First-principles data

crystal	symmetry	system	method	refractive index at 589 nm, if that lies below the direct gap	birefringence at 589 nm, if that lies below the direct gap
Ba₂AlH₇	C2/c	gap: G0W0, wavelength: 589, thickness: 500	r²SCAN with independent particles and G0W0's gap, at 589 nm	1.92	0.033
ordered Ba₂.₅Sr₀.₅O₅C	C2	gap: HSE06, wavelength: 589, thickness: 500	r²SCAN with independent particles and HSE06's gap, at 589 nm	1.89	0.016
cadmium selenocyanate (Cd(SeCN)₂)	P2₁/c	gap: HSE06, wavelength: 589, thickness: 500	r²SCAN with independent particles and HSE06's gap, at 589 nm	2.08	0.452
Ba₃MoO₆	Fm3̄m	gap: HSE06, wavelength: 589, thickness: 500	r²SCAN with independent particles and HSE06's gap, at 589 nm	2.19	0.000
alpha-sodium hexafluoroarsenate(V)	-	gap: HSE06, wavelength: 589, thickness: 500	r²SCAN with independent particles and HSE06's gap, at 589 nm	1.37	0.000
BaBiO₂I	Cmcm	gap: HSE06, wavelength: 589, thickness: 500	r²SCAN+rVV10 with independent particles and HSE06's gap, at 589 nm	2.19	0.112
tetragonal barium dioxide	-	gap: HSE06, wavelength: 589, thickness: 500	r²SCAN+rVV10 with independent particles and HSE06's gap, at 589 nm	1.85	0.144
Cs₂NaInH₆	Fm3̄m	gap: G0W0, wavelength: 589, thickness: 500	r²SCAN with independent particles and G0W0's gap, at 589 nm	1.86	0.000
NaBr₂(ClO₂)	C2	gap: HSE06, wavelength: 589, thickness: 500	r²SCAN with independent particles and HSE06's gap, at 589 nm	2.09	1.341
K2NiF4-type barium orthoplumbate	-	gap: HSE06, wavelength: 589, thickness: 500	r²SCAN with independent particles and HSE06's gap, at 589 nm	2.17	0.102